- Ge1 Te1 (space group P213): HSEsol magnetic moment per atom 0.0 μ_B/atom
- F1 O2 Sb1 (space group Cc): r2SCAN+D4 magnetic moment per atom 0.0 μ_B/atom
- NiMn12Cl26 (space group P-3): r2SCAN+U+rVV10 (remark: the magnetic order is undecided) magnetic moment per atom 1.5 μ_B/atom
- Cr1 O4 W1 (space group P-1): GGA-PBE magnetic moment per atom 0.0 μ_B/atom
- LaBiOS2 (space group P4/nmm): r2SCANh magnetic moment per atom 0.0 μ_B/atom
- Co1 Cr1 O5 P1 (space group C2/c): r2SCANh magnetic moment per atom 0.0 μ_B/atom
- Cs2Ta4O11 (space group R-3m): r²SCAN magnetic moment per atom 0.0 μ_B/atom
- CuCo2MnGe2 (space group P-3m1), +4.5% shear strain between [1-100] and [0001]: GGA-PBEsol magnetic moment per atom 0.6 μ_B/atom